Formula	Symmetry	Method	Remark	Result	measured
InLa₃S₆	Cmc2₁	r²SCAN+rVV10 and r²SCAN	signs depend on the cell's orientation	piezoelectric strain tensor component d15 4.5 pC/N; piezoelectric strain tensor component d24 2.2 pC/N; piezoelectric strain tensor component d31 0.1 pC/N; piezoelectric strain tensor component d32 -1.1 pC/N; piezoelectric strain tensor component d33 0.7 pC/N	-
O₁₂S₃TiZn	R3c	DFT (r2SCAN)	signs depend on the cell's orientation	piezoelectric strain tensor component d15 1.1 pC/N; piezoelectric strain tensor component d22 3.1 pC/N; piezoelectric strain tensor component d31 2.2 pC/N; piezoelectric strain tensor component d33 -3.2 pC/N	-
Na₂O₆Si₂Zn	Fdd2	DFT (r2SCAN)	signs depend on the cell's orientation	piezoelectric strain tensor component d15 -5.3 pC/N; piezoelectric strain tensor component d24 9.6 pC/N; piezoelectric strain tensor component d31 -8.1 pC/N; piezoelectric strain tensor component d32 10.8 pC/N; piezoelectric strain tensor component d33 2.5 pC/N	-
LaTaO4	Cmc21	DFT (r2SCAN)	signs depend on the cell's orientation	piezoelectric strain tensor component d15 4.9 pC/N; piezoelectric strain tensor component d24 20.4 pC/N; piezoelectric strain tensor component d31 6.5 pC/N; piezoelectric strain tensor component d32 4.4 pC/N; piezoelectric strain tensor component d33 -15.4 pC/N	-
Ga₄MnS₈Zn	C2	r²SCAN and HSE06	signs depend on the cell's orientation	piezoelectric strain tensor component d34 -2.5 pC/N; piezoelectric strain tensor component d36 0.2 pC/N	-
CsMnO₁₂P₄	P2₁	r²SCAN+U and HSE06	signs depend on the cell's orientation	piezoelectric strain tensor component d14 -6.5 pC/N; piezoelectric strain tensor component d16 -4.8 pC/N; piezoelectric strain tensor component d21 0.8 pC/N; piezoelectric strain tensor component d22 -2.2 pC/N; piezoelectric strain tensor component d23 -1.2 pC/N; piezoelectric strain tensor component d25 -0.6 pC/N	-
Bi₂FeO₆Ti	P1	r²SCAN+U and HSE06	signs depend on the cell's orientation	piezoelectric strain tensor component d31 4.7 pC/N; piezoelectric strain tensor component d32 7.4 pC/N; piezoelectric strain tensor component d33 20.9 pC/N; piezoelectric strain tensor component d34 -14.4 pC/N; piezoelectric strain tensor component d35 5.1 pC/N; piezoelectric strain tensor component d36 -1.7 pC/N	-
AlCuFeO₄	P2₁	r²SCAN+U and HSE06	signs depend on the cell's orientation	piezoelectric strain tensor component d34 0.5 pC/N; piezoelectric strain tensor component d36 0.3 pC/N	-
F₈K₃Ta	P6₃mc	DFT (r2SCAN)	signs depend on the cell's orientation	piezoelectric strain tensor component d15 4.6 pC/N; piezoelectric strain tensor component d31 3.7 pC/N; piezoelectric strain tensor component d33 -10.9 pC/N	-
Ag₃BiS₃	R3c	DFT (r2SCAN)	signs depend on the cell's orientation	piezoelectric strain tensor component d15 -24.3 pC/N; piezoelectric strain tensor component d22 -15.3 pC/N; piezoelectric strain tensor component d31 10.0 pC/N; piezoelectric strain tensor component d33 -42.5 pC/N	-
Au₂In₂SSe₃	C2	r²SCAN+rVV10 and r²SCAN	signs depend on the cell's orientation	piezoelectric strain tensor component d14 4.2 pC/N; piezoelectric strain tensor component d16 5.8 pC/N; piezoelectric strain tensor component d21 4.4 pC/N; piezoelectric strain tensor component d22 -2.7 pC/N; piezoelectric strain tensor component d23 -2.9 pC/N; piezoelectric strain tensor component d25 6.9 pC/N	-
BaGa₄O₈Sr	Imm2	DFT (r2SCAN)	signs depend on the cell's orientation	piezoelectric strain tensor component d15 4.9 pC/N; piezoelectric strain tensor component d24 -2.2 pC/N; piezoelectric strain tensor component d31 1.9 pC/N; piezoelectric strain tensor component d32 5.8 pC/N; piezoelectric strain tensor component d33 -12.4 pC/N	-
ZnInGaTeS3	P1	r²SCAN+rVV10 and r²SCAN	signs depend on the cell's orientation	piezoelectric strain tensor component d31 2.2 pC/N; piezoelectric strain tensor component d32 -2.4 pC/N; piezoelectric strain tensor component d33 0.3 pC/N; piezoelectric strain tensor component d34 1.5 pC/N; piezoelectric strain tensor component d35 3.1 pC/N; piezoelectric strain tensor component d36 -7.6 pC/N	-
FeGaRuTa	F4̄3m	DFT (r2SCAN)	signs depend on the cell's orientation	piezoelectric strain tensor component d14 -2.2 pC/N	-
IrP₂Si₃	P1	DFT (r2SCAN)	signs depend on the cell's orientation	piezoelectric strain tensor component d21 0.5 pC/N; piezoelectric strain tensor component d22 -0.1 pC/N; piezoelectric strain tensor component d23 0.0 pC/N; piezoelectric strain tensor component d24 0.1 pC/N; piezoelectric strain tensor component d25 -0.2 pC/N; piezoelectric strain tensor component d26 -0.2 pC/N	-
BaMg3GeN4	Cm	DFT (r2SCAN)	signs depend on the cell's orientation	piezoelectric strain tensor component d11 -1.0 pC/N; piezoelectric strain tensor component d12 0.2 pC/N; piezoelectric strain tensor component d13 1.4 pC/N; piezoelectric strain tensor component d15 -2.9 pC/N; piezoelectric strain tensor component d24 -4.7 pC/N; piezoelectric strain tensor component d26 -0.3 pC/N	-
As₂CaMgSr	Cmc2₁	r²SCAN+rVV10 and r²SCAN	signs depend on the cell's orientation	piezoelectric strain tensor component d15 1.4 pC/N; piezoelectric strain tensor component d24 7.0 pC/N; piezoelectric strain tensor component d31 -0.1 pC/N; piezoelectric strain tensor component d32 15.7 pC/N; piezoelectric strain tensor component d33 -25.9 pC/N	-
Cu₂Ga₂SeTe₃	C2	r²SCAN+rVV10 and r²SCAN	signs depend on the cell's orientation	piezoelectric strain tensor component d34 -1.2 pC/N; piezoelectric strain tensor component d36 -1.3 pC/N	-
HfMgO₆V₂	P1	r²SCAN+U and HSE06	signs depend on the cell's orientation	piezoelectric strain tensor component d11 -0.7 pC/N; piezoelectric strain tensor component d12 0.2 pC/N; piezoelectric strain tensor component d13 0.6 pC/N; piezoelectric strain tensor component d14 4.2 pC/N; piezoelectric strain tensor component d15 2.7 pC/N; piezoelectric strain tensor component d16 2.3 pC/N	-
Au₃Se₄V	P4̄3m	r²SCAN+rVV10 and r²SCAN	signs depend on the cell's orientation	piezoelectric strain tensor component d14 -17.6 pC/N	-
LiSr4Si4N8F	P4nc	DFT (r2SCAN)	signs depend on the cell's orientation	piezoelectric strain tensor component d15 -0.9 pC/N; piezoelectric strain tensor component d31 0.2 pC/N; piezoelectric strain tensor component d33 -0.6 pC/N	-
AgB2O4	I-42d	r²SCAN and HSE06	signs depend on the cell's orientation	piezoelectric strain tensor component d14 1.5 pC/N; piezoelectric strain tensor component d36 2.3 pC/N	-
H₃LiO₆Se₂	Pc	DFT (r2SCAN)	signs depend on the cell's orientation	piezoelectric strain tensor component d11 -3.7 pC/N; piezoelectric strain tensor component d12 1.4 pC/N; piezoelectric strain tensor component d13 -4.3 pC/N; piezoelectric strain tensor component d15 6.1 pC/N; piezoelectric strain tensor component d24 -1.8 pC/N; piezoelectric strain tensor component d26 1.7 pC/N	-
CaN₂OW	P1	DFT (r2SCAN)	signs depend on the cell's orientation	piezoelectric strain tensor component d21 -7.2 pC/N; piezoelectric strain tensor component d22 12.0 pC/N; piezoelectric strain tensor component d23 0.2 pC/N; piezoelectric strain tensor component d24 -30.8 pC/N; piezoelectric strain tensor component d25 -8.1 pC/N; piezoelectric strain tensor component d26 -10.9 pC/N	-
CdBeTe2	Cm	r²SCAN+rVV10 and r²SCAN	signs depend on the cell's orientation	piezoelectric strain tensor component d11 0.8 pC/N; piezoelectric strain tensor component d12 0.0 pC/N; piezoelectric strain tensor component d13 -0.3 pC/N; piezoelectric strain tensor component d15 0.4 pC/N; piezoelectric strain tensor component d24 0.6 pC/N; piezoelectric strain tensor component d26 1.1 pC/N	-
Mg3HgO4	Pmn21	DFT (r2SCAN)	signs depend on the cell's orientation	piezoelectric strain tensor component d15 -13.8 pC/N; piezoelectric strain tensor component d24 -14.1 pC/N; piezoelectric strain tensor component d31 -7.2 pC/N; piezoelectric strain tensor component d32 -8.0 pC/N; piezoelectric strain tensor component d33 15.1 pC/N	-
Mg₂MoO₄	P4₁22	r²SCAN+U and HSE06	signs depend on the cell's orientation	piezoelectric strain tensor component d14 0.6 pC/N	-
AsBe₂Ge₂P₃	C2	DFT (r2SCAN)	signs depend on the cell's orientation	piezoelectric strain tensor component d14 0.9 pC/N; piezoelectric strain tensor component d16 -1.4 pC/N; piezoelectric strain tensor component d21 -0.8 pC/N; piezoelectric strain tensor component d22 0.0 pC/N; piezoelectric strain tensor component d23 0.5 pC/N; piezoelectric strain tensor component d25 1.2 pC/N	-
Al₂GaP₃	Cc	DFT (r2SCAN)	signs depend on the cell's orientation	piezoelectric strain tensor component d31 -0.2 pC/N; piezoelectric strain tensor component d32 -0.2 pC/N; piezoelectric strain tensor component d33 0.4 pC/N; piezoelectric strain tensor component d35 0.0 pC/N	-
O₅PTa	Cc	DFT (r2SCAN)	signs depend on the cell's orientation	piezoelectric strain tensor component d31 5.6 pC/N; piezoelectric strain tensor component d32 -25.4 pC/N; piezoelectric strain tensor component d33 33.3 pC/N; piezoelectric strain tensor component d35 52.9 pC/N	-
CaHPO4	P1	DFT (r2SCAN)	signs depend on the cell's orientation	piezoelectric strain tensor component d11 0.8 pC/N; piezoelectric strain tensor component d12 -0.2 pC/N; piezoelectric strain tensor component d13 -0.7 pC/N; piezoelectric strain tensor component d14 0.6 pC/N; piezoelectric strain tensor component d15 0.8 pC/N; piezoelectric strain tensor component d16 -0.6 pC/N	-
AlSb	F4̄3m	r²SCAN+rVV10 and r²SCAN	signs depend on the cell's orientation	piezoelectric strain tensor component d14 -2.2 pC/N	piezoelectric coefficient d14 = 1.64 pC/N (zincblende, 300 K)